| Crystal | Functional | Remark | Total thermal conductivity at 300 K [W/(m K)] | Electronic thermal conductivity at 300 K [W/(m K)] | Vibrational thermal conductivity at 300 K [W/(m K)] |
|---|---|---|---|---|---|
| melt-quenched amorphous W$_{50}$Ta$_{24}$B$_{26}$ | r2SCAN | a learned potential made the glass; this method failed its lab check | 4.82 | 4.27 | 0.54 |